Simulation summary

[r2SCAN meta-GGA] Sc2Fe17C2 in #12: V_zz at the Sc nucleus = 2.85 ×10²¹ V/m², EFG asymmetry parameter η at the Sc site = 0.71, Sc quadrupolar coupling constant C_Q (absolute value) = 15.2 MHz, frequency of the uppermost Sc NQR line = 3.08 MHz, V_zz at the C nucleus = 0.75 ×10²¹ V/m², EFG asymmetry parameter η at the C site = 0.68
[Boltzmann transport at a constant relaxation time (r²SCAN's bands fitted to HSE06's, with spin-orbit coupling)] Ca2NiO4 in Pbam, temperature: 600, bands: hse06, doping: 21: Seebeck coefficient at 600 K and a hole concentration of 10²¹ cm⁻³ in the constant relaxation time approximation = 182 μV/K, conductivity mass for p-type doping of 10²¹ cm⁻³ at 600 K = 3.76 m0, complexity factor N_v*K* for p-type doping of 10²¹ carriers/cm³ at 600 K = 1.1, power factor S²σ at optimal hole doping at 600 K for a relaxation time of 10 fs = 24.9 μW/(cm K²), p-type PF_max (best axis, 600 K, τ = 10 fs) = 47.2 μW/(cm K²), p-type power factor anisotropy at 600 K (best-axis peak over worst-axis value at the same doping) = 4.8
[PET-MAD-S 1.6 (machine-learned potential)] NiAs-type SnCu in #194, (0001) biaxial strain, ε = +1% (remark: without LO-TO splitting): maximum zone-center phonon frequency (no LO-TO splitting) = 230 cm⁻¹
[r2SCAN meta-GGA] V6WAl2 in #162: DOS at the Fermi level = 1.07 per eV per atom
[r2SCAN meta-GGA] URh3B in #221: real relative permittivity (n² − k²) at 633 nm = 6.7, optical dielectric constant (imaginary part, 633 nm) = 24
[r2SCAN meta-GGA] CsPb26Se26F(110) slab in #225: surface formation energy = 0.35 J/m2
[r²SCAN+rVV10] Ba3V4S13 in #15: distance to the convex hull = 110 meV/atom, cohesive energy of the solid = 4.65 eV per atom, D_calc = 3.25 g/cm3
[r2SCAN meta-GGA] TaPd3Au2 in #65: avg. Bader charge (Ta) = 1.68 e, avg. Bader charge (Pd) = -0.27 e, avg. Bader charge (Au) = -0.44 e
[HSE06 hybrid DFT] NaCrTe2 in #164: theoretical band gap = 0.83 eV
[HSE06 hybrid DFT] Lu2MgWO6 in #1: theoretical band gap = 1.84 eV
[r2SCAN meta-GGA] Ba3SeO6 in #148: electron eff. mass (ab plane) = 0.63 m0, m_e* along c = 0.66 m0
[r2SCAN meta-GGA] Ba2Pd5Cu5 in Pmmm: ε_2^inter(3 eV) = 12, ε_2^inter(5 eV) = 5.0
[r2SCAN meta-GGA] La4CuZn3 in #123: C11 = 74.6 GPa, C12 = 41.1 GPa, C13 = 38.5 GPa, C33 = 72.3 GPa, C44 = 29.9 GPa, C66 = 34.5 GPa
[r²SCAN+U] Mg2CrO2(BO3) in #55: heat of formation = -2.84 eV per atom
[r2SCAN meta-GGA] NaAc2SbO6 in P21/c: heat of formation = -2.82 eV per atom
[WC] NaGaGeS4 in #82, Fe atom occupying a Ge lattice site (Fe_Ge), 1 in every 4 substituted (remark: doubtful: it includes the strain energy of another functional's geometry): ΔE_sub = 1.27 eV
[r2SCAN meta-GGA] La12Co5Al in #12: nearest-neighbour La–Co distance = 2.42 Å, nearest-neighbour La–Al distance = 3.51 Å
[r2SCAN meta-GGA] HgZn3S3Te in #160: lattice parameter a = 3.980 Å, c = 40.29 Å, D_calc = 5.593 g/cm3, avg. NN distance r_NN = 2.410 Å
[PET-OMAD-S (machine-learned potential)] TaTiN2 in #150: elastic stiffness coefficient c44 = 173.0 GPa, VRH Poisson's ratio = 0.255, longitudinal wave speed c_L in a polycrystal = 6.942 km/s, v_t (polycrystal) = 3.981 km/s, Debye temperature from elastic wave velocities = 596.7 K
[r²SCAN shifted to the HSE06 gap] Li2PtH6 in #225: static index of refraction (electronic only) = 2.02, optical permittivity ε_opt = 4.06, refractive index at 589 nm = 2.07, Abbe number V_d = 28, absorption threshold for vertical transitions at α = 1 μm⁻¹ = 5.64 eV, theoretical absorption onset relative to the band gap = 1.73 eV
[rev-vdW-DF2] 3R-NbSe2 in #160: elastic stiffness coefficient c33 = 47.63 GPa, elastic stiffness coefficient c44 = 9.98 GPa, VRH Poisson's ratio = 0.269
[PBEsol+DMFT] Y4ZrNbZn6 in #12: largest paramagnetic-state d-shell local moment at long times = 0.409 μB, maximum equal-time d-shell moment = 1.905 μB, m*/m_band = 1.054
[HSE06 + spin-orbit coupling] BaCaMgTe3 in Cmcm: undoped Seebeck coefficient at 900 K in the density-of-states scattering model = -816 μV/K
[r²SCAN+rVV10 with HSE06 band edges] Pna21 ZnGeN2(010) on F-43m AlP(110): valence band offset (film relative to the substrate) = -1.00 eV, conduction band offset (film relative to the substrate) = 0.00 eV